Cs2Ga2O(BO3)2 (space group P2_1/c) by r2SCAN => energy above hull 0.0 meV/atom, cohesive energy 5.35 eV/atom, density 4.22 g/cm³
Li3BiTe4 (space group I4/mmm) by PBEsol => volume 26.2 Å³ per atom
Sr3PtI3 (space group P2_1/m) by r²SCAN+rVV10 => states at the Fermi level per eV per atom of its element (Sr 4d) 0.45, states at the Fermi level per eV per atom of its element (Pt 5d) 0.029, states at the Fermi level per eV per atom of its element (I 5p) 0.053
Cr2NiIr (space group P4/mmm) by r2SCAN => mean interband ε2 from 800 to 2500 nm 41
SrNi2S4 (space group P21/m) by r²SCAN + SOC (remark: The undoped crystal's own electrons and holes change the coefficient by 10 μV/K or more up to 10¹⁹ per cm³ at 600 K and up to 10²⁰ at 900 K, and the second set's often at heavier doping and lower temperature too. Those values, of which some even have their sign reversed, hang on the gap, and on giving electrons and holes the same relaxation time. r2SCAN usually makes a gap too narrow) => undoped conductivity over relaxation time (600 K) 0.016 ×10¹⁸ per Ω m s, undoped conductivity over relaxation time (900 K) 0.25 ×10¹⁸ per Ω m s
Rb4PbP2Se8 (space group Ibam) by r²SCAN+rVV10 => density 4.48 g/cm³; vs experiment: Rb4PbP2Se8 (orthorhombic): density = 4.39 g/cm³ (X-ray)
magnesium(10-10) [P6_3/mmc] deposited on strontium selenide (100) [Fm-3m] by r²SCAN+rVV10 => shortest distance across 2.70 Å, interface dipole 0.907 eV
MnNi12Zn3 (space group P4/mmm) by r2SCAN (remark: metallic, and in good metals electrons carry most of the heat) => bulk over shear modulus 2.34, longitudinal sound speed 5.75 km/s, transverse sound speed 3.00 km/s, mean sound speed 3.36 km/s, Debye temperature 449 K, minimum lattice thermal conductivity 1.3 W/(m K)
CsRb2At3 (space group P-3m1), +1% biaxial strain in the (0001) plane, other dimensions held by PBEsol => energy relative to the unstrained cell 0.596 meV/atom, mean in-plane stress, positive in tension 0.192 GPa
Ca2HgNP (space group P4/mmm) by HSE06 => calculated band gap 0.00 eV
gallium antimonide–In0.875Al0.125As0.375Sb0.625 heterointerface (substrate: GaSb(001)) by HSE06 + SOC => electron barrier from the first layer into the second -0.422 eV, hole barrier from the first layer into the second 0.0710 eV, calculated first layer's gap 0.589 eV, calculated second layer's gap 0.238 eV
Cr5Ir (space group P4/mmm) by PBEsol+DMFT => largest lasting moment of a d shell in the paramagnet 0.916 μB, largest instantaneous moment of a d shell 2.277 μB
Sr2FeVO6 (space group P4/mmm) by HSE06 => sizes of the largest moments within atomic spheres (Fe) 3.88 μB
C12H16Cl2CuN4O8 (space group P-1) by r²SCAN+rVV10 => energy above hull 565 meV/atom, cohesive energy 4.30 eV/atom, density 1.97 g/cm³
Au2CuPd7Sn2 (space group Cm) by HSE06 => calculated band gap 0.00 eV
RbTl2MoF6 (space group P2_1/c) by r²SCAN+U shifted to the HSE06 gap => onset of direct absorption at 1 per μm 3.81 eV, calculated onset above band gap 0.76 eV, onset of direct absorption at 10 per μm 5.27 eV, direct absorption at 589 nm 0.00 per μm, efficiency of an ideal solar cell 0.5 μm thick by direct absorption 0.7 %
Y6RhAl2 (space group P-62m) by r2SCAN => reflectance (450 nm) 45 %, reflectance (550 nm) 44 %, reflectance (633 nm) 47 %, reflectance (650 nm) 48 %
W3Pb electrode on a-SiO2 by r2SCAN (remark: a learned potential made the glass) => effective work function 4.26 eV, work function of the parted electrode 4.29 eV, unrelaxed work of separation 0.229 J/m²
In2VBr4 (space group Pbam) by r²SCAN+U+rVV10 => magnetic moment 0.43 μB per atom
Rh3Au2Bi8 (space group Cmmm) by r²SCAN+rVV10 => mean Bader charge (Rh) -0.55 e, mean Bader charge (Au) -0.60 e, mean Bader charge (Bi) 0.36 e
Ba2Bi2CuMgF14 (space group C2/c) by r²SCAN+U => mean Bader basin volume (Ba) 24.3 Å³, mean Bader basin volume (Bi) 16.4 Å³, mean Bader basin volume (Cu) 9.2 Å³, mean Bader basin volume (Mg) 5.0 Å³, mean Bader basin volume (F) 14.8 Å³
Ca3IrIn3Sn2 (space group P-62m), 119Sn Mössbauer spectrum by r2SCAN => isomer shift against CaSnO3 or SnO2 (Sn) 1.99 mm/s, quadrupole splitting (Sn) 1.75 mm/s, field gradient Vzz (Sn) -21.1 ×10²¹ V/m², field gradient's asymmetry (Sn) 0.00
Y6PoO12 (space group R-3) by r2SCAN => nearest neighbours (Po–O) 2.05 Å, nearest neighbours (Y–O) 2.20 Å
MnFe4N5 (space group I-4) by r2SCAN => bulk modulus 160 GPa